Computed values

SnSiGe [Cm] was studied in GFN1-xTB (tight binding), where its unit cell volume (12 atoms) equals 309.2 Å³.
Within PW91, zinc-blende SiGe [F-43m] is found to have a unit cell volume of 179.9 Å³ and a number of formula units Z of 4.
Within r2SCAN, the Co-Cu-Al compound CoCu$_{2}$Al [C2/m] is found to have a unit cell volume (Z = 2) of 94.15 Å³.
Within r²SCAN+rVV10, HfAgCsTeSe$_{2}$ [Cmcm] is found to have a unit cell volume (24 atoms) of 716.4 Å³.
the W-Rh compound WRh [P4/mmm] was studied in PBEsol, where its unit cell volume (Z = 1) equals 28.89 Å³.
SnGeO4 [P321] was studied in r2SCAN, where its unit cell volume equals 246.0 Å³, its number of atoms in the cell equals 12 and its volume per atom equals 20.50 Å³.
Within r2SCAN, Nb$_{2}$TiHfO$_{6}$N$_{2}$ [P$\bar{1}$] is found to have a unit cell volume of 256.8 Å³, a number of formula units Z of 2 and a volume per atom of 10.70 Å³.
Within WC, the tantalum niobium carbide TaNbC [Fmmm] is found to have a unit cell volume of 306.0 Å³, a number of formula units Z of 8 and a volume per atom of 12.75 Å³.
the Ti-Ta-Mo compound TiTaMo$_{4}$ [F$\bar{4}$3m] was studied in SevenNet-0 (machine-learned potential), where its unit cell volume equals 413.5 Å³ and its number of atoms in the cell equals 24.
Within PET-OMAD-S (machine-learned potential), Cu2B2S3Se [P1] is found to have a unit cell volume of 230.4 Å³ and a number of atoms in the cell of 16.
GaZn$_{2}$AsTe$_{2}$ [Imm2] was studied in r²SCAN+rVV10, where its unit cell volume (12 atoms) equals 314.5 Å³.
Within r²SCAN+D4, C$_{2}$H$_{11}$P$_{2}$O$_{2}$N [Cm] is found to have a unit cell volume of 374.0 Å³ and a number of atoms in the cell of 36.
GeSi$_{2}$ [P6$_{2}$22] was studied in HSE06, where its unit cell volume (9 atoms) equals 145.7 Å³ and its volume per atom equals 16.18 Å³.
NiCoGeSi [Pmm2] was studied in LAK, where its unit cell volume (Z = 1) equals 48.75 Å³.
Within r²SCAN+U+rVV10, Na2AgMnBr6 [P1] is found to have a unit cell volume (Z = 1) of 268.4 Å³.
Within r²SCAN-L, ordered Mg$_{0.5}$Cd$_{0.5}$Te [P$\bar{4}$m2] is found to have a unit cell volume (4 atoms) of 137.6 Å³.